Computed values

We ran r²SCAN+rVV10, against HSE06's band edges on Li on the Zn site in CdZn2O3 (Cmc2_1) and found that its defect's acceptor level, above the valence-band top is 0.19 eV and its defect's deepest level, from the nearer band edge is 0.19 eV.

When Al on the Ge site in ordered Ge0.5Si0.5O2 (P3_121) is calculated with r²SCAN, against HSE06's band edges, the defect's acceptor level, above the valence-band top is 2.43 eV and the defect's deepest level, from the nearer band edge is 2.43 eV.

When Ga on the Si site in ordered BeSiAs1.5P0.5 (C2) is calculated with a hydrogen-like model (on r²SCAN's band mass) (remark: a hydrogen-like estimate), the defect's acceptor level, above the valence-band top is 0.05 eV and the defect's deepest level, from the nearer band edge is 0.05 eV.

We ran r²SCAN, against HSE06's band edges on Mg on Al's site in Al4C2SeS (I-4) and found that its defect's acceptor level, above the valence-band top is 1.04 eV, its defect's deepest level, from the nearer band edge is 1.04 eV, its peak of the defect's emission is 0.95 eV and its defect's classical barrier to capture is 0.78 eV.